Simulation summary

crystal  symmetry  system  functional  median free path (heat carriers) [nm]  median speed (heat carriers) [km/s]  median lifetime (heat carriers) [ps]
D03 Co3Fe  -  at a temperature of 300 K  r²SCAN  27  2.5  11
Ni2GeO4  Fd-3m  at 300 K  r2SCAN+U  180  3.8  41
CuMnHfS4  Imma  at 600 K  r²SCAN  38  2.5  12
monoclinic ordered CuGeAs0.5P1.5  C2  at a temperature of 300 K  r²SCAN  150  2.6  52
monoclinic LaO6SbSr2  P21/c  at a temperature of 300 K  r²SCAN  23  2.8  6.2
monoclinic Mg2P3Sr2  C2/m  at a temperature of 300 K  r²SCAN  42  3.1  11
AgBi2RhO6  R3  at 300 K  r²SCAN  7.0  1.8  3.7
orthorhombic perovskite CrLaO3  -  at a temperature of 300 K  r2SCAN+U  56  3.3  16
orthorhombic MgMn2O4  Imma  at a temperature of 600 K  r2SCAN+U  27  3.8  6.3
orthorhombic Cs3S4Ta  Pnma  at a temperature of 300 K  r2SCAN+rVV10  2.8  1.0  2.9
monoclinic CoFS  P2/m  at a temperature of 600 K  r²SCAN  7.5  3.2  2.5
monoclinic Nb2PdS4Se2  C2/m  at a temperature of 600 K  r2SCAN+rVV10  38  2.7  12
monoclinic Ca2Hf3S8  C2/m  at a temperature of 300 K  r²SCAN  71  2.3  28
orthorhombic Ge2Zr  Cmcm  at a temperature of 300 K  r²SCAN  24  2.6  10
monoclinic AsMnO6Pd  C2/c  at a temperature of 300 K  r2SCAN+U  42  3.8  9.9
Zn2Ge2As3P  C2  at 600 K  r²SCAN  99  2.8  28
Ba4HfS6  R-3c  at 300 K  r2SCAN+rVV10  36  2.2  13
Bi2InS4Cl  C2/m  at 300 K  r2SCAN+rVV10  7.6  1.7  5.2
trigonal CoLaO6Te  P312  at a temperature of 300 K  r2SCAN+U  29  2.9  10
tetragonal CuGa3P2Se2  P-4m2  at a temperature of 600 K  r²SCAN  71  2.5  20
SrCaTe2  P4/mmm  at 300 K  r2SCAN+rVV10  28  1.9  13
monoclinic Ge2O7V2  C2/c  at a temperature of 300 K  r2SCAN+U  60  2.9  18
cubic ordered Zr0.125Ti0.875N  Fm-3m  at a temperature of 300 K  r²SCAN  210  5.2  36
rhombohedral Ba2O6SrTe  R-3  at a temperature of 300 K  r²SCAN  1.4  1.8  0.89
monoclinic O5Ru2  C2/m  at a temperature of 600 K  r²SCAN  41  3.1  10
CuSnF6  P-1  at 300 K  r²SCAN  13  2.4  4.8
β-BeI2  -  at a temperature of 300 K  r2SCAN+rVV10  24  1.4  17
tetragonal CrO4Ta  I41md  at a temperature of 600 K  r2SCAN+U  34  3.2  8.5
K4CdAs2  R-3m  at 300 K  r2SCAN+rVV10  19  1.8  10
FeTi2O5  Cmcm  at 300 K  r2SCAN+U  54  3.7  11
tetragonal As4BeSn2Zn  I-42m  at a temperature of 600 K  r²SCAN  87  2.3  32
triclinic FeMgO7P2  P-1  at a temperature of 600 K  r2SCAN+U  12  3.3  3.1